Computed values

r2SCAN, harmonic, at constant volume run on orthorhombic PbTa2O6 (#62), element: Pb finished: r2SCAN harmonic phonon heat capacity at 298 K = 175.5 J/(mol K)
r2SCAN+rVV10, harmonic, at constant volume run on trigonal In4AsSe (#164) finished: r2SCAN harmonic phonon heat capacity at 298 K = 147.0 J/(mol K)
r2SCAN, harmonic, at constant volume run on SrAg9Ga2 (I41/amd) finished: r2SCAN harmonic phonon heat capacity at 298 K = 293 J/(mol K)
r2SCAN, harmonic, at constant volume run on orthorhombic Pa2BeB10 (#65) finished: r2SCAN harmonic phonon heat capacity at 298 K = 186 J/(mol K)